Nd5As2O10Cl [No. 12]
functional: G0W0@r2SCAN
remark: 4f levels left out
calculated E_g (G0W0): 5.36 eV